Sc<sub>2</sub>MgZn<sub>3</sub>(113) slab (No. 123); r2SCAN meta-GGA; surface energy γ 1.34 J/m2
La2InO2 (I4/mmm), (107) surface; DFT (PBEsol); surface energy γ 0.71 J/m2
Hf<sub>2</sub>Se<sub>3</sub>(001) slab (No. 70); r2SCAN meta-GGA; surface energy γ 0.54 J/m2
Sr3PuN4 (Fmm2), (100) surface; r2SCAN meta-GGA; surface energy γ 0.96 J/m2
Hf2Pt3 (I4/mmm), (114) surface; r2SCAN meta-GGA; surface energy γ 1.91 J/m2
SrLaNiRuO6 (Pc), (111) surface; r2SCAN meta-GGA; surface energy γ 1.39 J/m2
Li<sub>12</sub>Nb<sub>2</sub>Sb<sub>2</sub>O<sub>15</sub>(O<sub>2</sub>) (No. 8), (010) surface; r2SCAN meta-GGA; surface energy γ 0.94 J/m2
Nb<sub>12</sub>WO<sub>33</sub>(10-1) slab (No. 5), top layer O, then half a layer of Nb, half a layer of O, O (out of 3 O), half a layer of Nb, 2 O (out of 3 O), half a layer of O, half a layer of Nb and O; r2SCAN meta-GGA; surface energy γ 0.89 J/m2
Ce3Tl5 (Cmcm), (110) surface, ending in half a plane of Tl over Ce; r2SCAN meta-GGA; surface energy γ 0.82 J/m2
Na<sub>2</sub>Sr<sub>2</sub>Ag<sub>15</sub>(02-21) slab (No. 166); r2SCAN meta-GGA; surface energy γ 0.78 J/m2
Cu<sub>3</sub>AsTe<sub>4</sub>(111) slab (No. 121); r2SCAN meta-GGA; surface energy γ 0.33 J/m2
GaSiO<sub>3</sub>(10-10) slab (No. 162); r2SCAN meta-GGA; surface energy γ 1.36 J/m2
Rh<sub>4</sub>Pt<sub>5</sub>(100) slab (No. 139); r2SCAN meta-GGA; surface energy γ 2.26 J/m2
Co<sub>7</sub>Al<sub>12</sub>(010) slab (No. 2), top layer half a layer of CoAl<sub>2</sub>, then CoAl; r2SCAN meta-GGA; surface energy γ 1.96 J/m2
ZrAuCu (I4mm), (100) surface, 6.8 Å film; HSE06 hybrid DFT (remark: doubtful: it includes the strain energy of another functional's geometry); surface energy γ 1.90 J/m2
Co<sub>3</sub>Ni<sub>7</sub>(11-2) slab (No. 12); r2SCAN meta-GGA; surface energy γ 2.18 J/m2